Q: What does r²SCAN shifted to the HSE06 gap give for NaBi2ScO6 (space group R3)?
A: The long-wavelength refractive index is 2.33, the electronic part of the relative permittivity (εel) is 5.42, the RI at 589 nm is 2.60, the Δn (long-wavelength limit) is 0.034, the double refraction for 589 nm light is 0.096 and the lowest photon energy with direct absorption coefficient α_dir ≥ 1 μm⁻¹ is 1.79 eV.

Q: What does r²SCAN shifted to the HSE06 gap give for SrCr₂O₇ (strontium dichromate) (space group #137)?
A: The long-wavelength refractive index is 2.05, the electronic part of the relative permittivity (εel) is 4.21, the RI at 589 nm is 2.14, the Δn (long-wavelength limit) is 0.027, the double refraction for 589 nm light is 0.043 and the Abbe number Vd is 16.

Q: What does r²SCAN+rVV10 shifted to the HSE06 gap give for C14H15N5O (space group P-1)?
A: The long-wavelength refractive index is 1.99, the electronic part of the relative permittivity (εel) is 3.96, the RI at 589 nm is 2.41, the Δn (long-wavelength limit) is 0.872, the double refraction for 589 nm light is 1.689 and the lowest photon energy with direct absorption coefficient α_dir ≥ 1 μm⁻¹ is 2.20 eV.

Q: What does r²SCAN+rVV10 shifted to the HSE06 gap give for InP₃Rb₆S₁₄ (space group #15)?
A: The long-wavelength refractive index is 2.05, the electronic part of the relative permittivity (εel) is 4.20, the RI at 589 nm is 2.13, the Δn (long-wavelength limit) is 0.133, the double refraction for 589 nm light is 0.156 and the Abbe number Vd is 16.

Q: What does r²SCAN shifted to the HSE06 gap give for AcF₈NaSr₂ (space group #47)?
A: The long-wavelength refractive index is 1.46, the electronic part of the relative permittivity (εel) is 2.14, the RI at 589 nm is 1.47, the Δn (long-wavelength limit) is 0.010, the double refraction for 589 nm light is 0.010 and the Abbe number Vd is 99.

Q: What does r²SCAN+rVV10 shifted to the HSE06 gap give for Ba₅Sb₄ (space group #64)?
A: The long-wavelength refractive index is 3.09, the electronic part of the relative permittivity (εel) is 9.57, the RI at 589 nm is 4.27, the Δn (long-wavelength limit) is 0.039, the double refraction for 589 nm light is 0.550 and the lowest photon energy with direct absorption coefficient α_dir ≥ 1 μm⁻¹ is 1.20 eV.

Q: What does r²SCAN shifted to the HSE06 gap give for Rb4P2S6·6H2O (space group P21/c)?
A: The long-wavelength refractive index is 1.80, the electronic part of the relative permittivity (εel) is 3.25, the RI at 589 nm is 1.85, the Δn (long-wavelength limit) is 0.058, the double refraction for 589 nm light is 0.063 and the Abbe number Vd is 26.

Q: What does r²SCAN shifted to the HSE06 gap give for NaO₉P₃Sr (space group #2)?
A: The long-wavelength refractive index is 1.57, the electronic part of the relative permittivity (εel) is 2.47, the RI at 589 nm is 1.58, the Δn (long-wavelength limit) is 0.026, the double refraction for 589 nm light is 0.027 and the Abbe number Vd is 84.

Task: estimate the r²SCAN shifted to the HSE06 gap result for CuGa₂O₄ (copper(II) gallate) (space group #141).
Answer: long-wavelength refractive index 2.00, electronic part of the relative permittivity (εel) 4.01, RI at 589 nm 2.09, Δn (long-wavelength limit) 0.028, double refraction for 589 nm light 0.054 and Abbe number Vd 12

Q: What does r²SCAN shifted to the HSE06 gap give for MgO₄SrZn₂ (space group #121)?
A: The long-wavelength refractive index is 1.90, the electronic part of the relative permittivity (εel) is 3.62, the RI at 589 nm is 1.96, the Δn (long-wavelength limit) is 0.077, the double refraction for 589 nm light is 0.081 and the Abbe number Vd is 22.

Task: estimate the r²SCAN+rVV10 shifted to the HSE06 gap result for Au₂F₈Sn (space group #2).
Answer: long-wavelength refractive index 1.86, electronic part of the relative permittivity (εel) 3.45, RI at 589 nm 1.95, Δn (long-wavelength limit) 0.502, double refraction for 589 nm light 0.661 and lowest photon energy with direct absorption coefficient α_dir ≥ 1 μm⁻¹ 3.14 eV

Q: What does r²SCAN shifted to the HSE06 gap give for BaCuSF (barium copper sulfur fluoride) (space group #129)?
A: The long-wavelength refractive index is 2.22, the electronic part of the relative permittivity (εel) is 4.92, the RI at 589 nm is 2.33, the Δn (long-wavelength limit) is 0.124, the double refraction for 589 nm light is 0.172 and the Abbe number Vd is 13.

Q: What does r²SCAN+rVV10 shifted to the HSE06 gap give for Br₆CaInNa (space group #163)?
A: The long-wavelength refractive index is 1.85, the electronic part of the relative permittivity (εel) is 3.43, the RI at 589 nm is 1.90, the Δn (long-wavelength limit) is 0.012, the double refraction for 589 nm light is 0.013 and the Abbe number Vd is 24.

Task: estimate the r²SCAN shifted to the HSE06 gap result for BKS₄U (space group #11).
Answer: long-wavelength refractive index 2.32, electronic part of the relative permittivity (εel) 5.40, RI at 589 nm 2.55, Δn (long-wavelength limit) 0.201, double refraction for 589 nm light 0.334 and lowest photon energy with direct absorption coefficient α_dir ≥ 1 μm⁻¹ 2.21 eV

Q: What does r²SCAN shifted to the HSE06 gap give for MgNpO₆Sr₂ (space group #14)?
A: The long-wavelength refractive index is 1.96, the electronic part of the relative permittivity (εel) is 3.83, the RI at 589 nm is 2.00, the Δn (long-wavelength limit) is 0.012, the double refraction for 589 nm light is 0.013 and the Abbe number Vd is 35.

Task: estimate the r²SCAN shifted to the HSE06 gap result for GaKO₆Se₂ (space group #62).
Answer: long-wavelength refractive index 1.81, electronic part of the relative permittivity (εel) 3.27, RI at 589 nm 1.84, Δn (long-wavelength limit) 0.092, double refraction for 589 nm light 0.099 and Abbe number Vd 38

Q: What does r²SCAN shifted to the HSE06 gap give for SrCaBiSbO6 (space group P222)?
A: The long-wavelength refractive index is 2.09, the electronic part of the relative permittivity (εel) is 4.35, the RI at 589 nm is 2.16, the Δn (long-wavelength limit) is 0.008, the double refraction for 589 nm light is 0.008 and the Abbe number Vd is 20.

Q: What does r²SCAN+rVV10 shifted to the HSE06 gap give for Na3Ca2EuBiSb2 (space group Amm2)?
A: The long-wavelength refractive index is 2.91, the electronic part of the relative permittivity (εel) is 8.46, the RI at 589 nm is 3.16, the Δn (long-wavelength limit) is 0.064, the double refraction for 589 nm light is 0.098 and the lowest photon energy with direct absorption coefficient α_dir ≥ 1 μm⁻¹ is 1.12 eV.

Task: estimate the r²SCAN+rVV10 shifted to the HSE06 gap result for Rb3Fe2S4 (space group Pnma).
Answer: long-wavelength refractive index 2.11, electronic part of the relative permittivity (εel) 4.46, RI at 589 nm 2.30, Δn (long-wavelength limit) 0.315, double refraction for 589 nm light 0.515 and lowest photon energy with direct absorption coefficient α_dir ≥ 1 μm⁻¹ 2.50 eV

Q: What does r²SCAN shifted to the HSE06 gap give for AcBBaS₄ (space group #11)?
A: The long-wavelength refractive index is 2.29, the electronic part of the relative permittivity (εel) is 5.27, the RI at 589 nm is 2.39, the Δn (long-wavelength limit) is 0.052, the double refraction for 589 nm light is 0.060 and the Abbe number Vd is 20.

Q: What does r²SCAN+rVV10 shifted to the HSE06 gap give for Cl₆LiNaZn₂ (space group #15)?
A: The long-wavelength refractive index is 1.71, the electronic part of the relative permittivity (εel) is 2.91, the RI at 589 nm is 1.73, the Δn (long-wavelength limit) is 0.010, the double refraction for 589 nm light is 0.010 and the Abbe number Vd is 45.

Q: What does r²SCAN+rVV10 shifted to the HSE06 gap give for CoSI (space group C2/m)?
A: The long-wavelength refractive index is 3.25, the electronic part of the relative permittivity (εel) is 10.5, the RI at 589 nm is 4.42, the Δn (long-wavelength limit) is 0.771, the double refraction for 589 nm light is 1.676 and the lowest photon energy with direct absorption coefficient α_dir ≥ 1 μm⁻¹ is 1.70 eV.

Task: estimate the r²SCAN+rVV10 shifted to the HSE06 gap result for AcBr₆Li₂Rb (space group #148).
Answer: long-wavelength refractive index 1.69, electronic part of the relative permittivity (εel) 2.86, RI at 589 nm 1.72, Δn (long-wavelength limit) 0.024, double refraction for 589 nm light 0.027 and Abbe number Vd 34

Q: What does r²SCAN shifted to the HSE06 gap give for Ac₄O₇Pd (space group #12)?
A: The long-wavelength refractive index is 2.12, the electronic part of the relative permittivity (εel) is 4.51, the RI at 589 nm is 2.21, the Δn (long-wavelength limit) is 0.178, the double refraction for 589 nm light is 0.267 and the lowest photon energy with direct absorption coefficient α_dir ≥ 1 μm⁻¹ is 2.29 eV.

Task: estimate the r²SCAN shifted to the HSE06 gap + SOC result for Br₄CdCsTl (space group #11).
Answer: long-wavelength refractive index 1.92, electronic part of the relative permittivity (εel) 3.68, RI at 589 nm 1.98, Δn (long-wavelength limit) 0.077, double refraction for 589 nm light 0.087 and Abbe number Vd 20

Q: What does r²SCAN shifted to the HSE06 gap give for SrCu2(BO3)2 (space group I4/mcm)?
A: The long-wavelength refractive index is 1.73, the electronic part of the relative permittivity (εel) is 3.00, the RI at 589 nm is 1.76, the Δn (long-wavelength limit) is 0.217, the double refraction for 589 nm light is 0.249 and the Abbe number Vd is 30.

Q: What does r²SCAN shifted to the HSE06 gap + SOC give for Br₆K₅Tl (space group #12)?
A: The long-wavelength refractive index is 1.72, the electronic part of the relative permittivity (εel) is 2.95, the RI at 589 nm is 1.76, the Δn (long-wavelength limit) is 0.001, the double refraction for 589 nm light is 0.001 and the Abbe number Vd is 25.

Task: estimate the r²SCAN+rVV10 shifted to the HSE06 gap result for C₁₁H₉F₃N₄O₂ (space group #2).
Answer: long-wavelength refractive index 1.85, electronic part of the relative permittivity (εel) 3.41, RI at 589 nm 2.05, Δn (long-wavelength limit) 0.614, double refraction for 589 nm light 1.004 and lowest photon energy with direct absorption coefficient α_dir ≥ 1 μm⁻¹ 2.51 eV

Q: What does r²SCAN shifted to the HSE06 gap give for Al₂CaO₆Ti (space group #15)?
A: The long-wavelength refractive index is 1.76, the electronic part of the relative permittivity (εel) is 3.11, the RI at 589 nm is 1.79, the Δn (long-wavelength limit) is 0.092, the double refraction for 589 nm light is 0.096 and the Abbe number Vd is 43.

Q: What does r²SCAN+rVV10 shifted to the HSE06 gap give for gypsum (CaSO₄·2H₂O)?
A: The long-wavelength refractive index is 1.56, the electronic part of the relative permittivity (εel) is 2.42, the RI at 589 nm is 1.57, the Δn (long-wavelength limit) is 0.015, the double refraction for 589 nm light is 0.015 and the Abbe number Vd is 85.
Measurements on CaSO4·2H2O (C2/c) find a refractive index of 1.52 (gypsum, at 589 nm, mean index) and a size of the birefringence of 0.01 (gypsum, single crystal, average value for the natural mineral).

Q: What does r²SCAN+rVV10 shifted to the HSE06 gap give for Ag₂GeSe₄Sr (space group #31)?
A: The long-wavelength refractive index is 2.57, the electronic part of the relative permittivity (εel) is 6.63, the RI at 589 nm is 2.93, the Δn (long-wavelength limit) is 0.108, the double refraction for 589 nm light is 0.033 and the lowest photon energy with direct absorption coefficient α_dir ≥ 1 μm⁻¹ is 2.01 eV.

Q: What does r²SCAN+rVV10 shifted to the HSE06 gap give for BrCl₃MgTl₂ (space group #71)?
A: The long-wavelength refractive index is 1.95, the electronic part of the relative permittivity (εel) is 3.78, the RI at 589 nm is 2.00, the Δn (long-wavelength limit) is 0.057, the double refraction for 589 nm light is 0.064 and the Abbe number Vd is 24.